First-principles data

r2SCAN+rVV10 with HSE06 band edges predicts that C2/c Ba2ZnO3(001) on R-3m CaCN2(01-12) has a hole barrier from Ba2ZnO3 into CaCN2 of -0.50 eV and an electron barrier from CaCN2 into Ba2ZnO3 of -0.89 eV. DFT-r2SCAN predicts that TaNb2Sn (space group P42/mmc) has an ω_p of 3.6 eV, an rms Fermi velocity of 0.28 ×10⁶ m/s, a density of states at the Fermi level for both spins of 1.14 per eV per atom, a λ_e-ph of 1.40, a transport EPC parameter of 1.46 and a λ_tr-weighted median phonon energy of 13 meV. r2SCAN shifted to the HSE06 gap with spin–orbit coupling predicts that K6Po2O (space group P-3m1) has an ordinary refractive index at 589 nm of 2.31 and a refractive index n_c at 589 nm of 2.34. PBE0 predicts that ZnC4H4O4 (space group C2) has a calculated largest energy gap near the Fermi level of 7.742 eV and a calculated gap between the highest occupied and lowest unoccupied levels of 7.742 eV.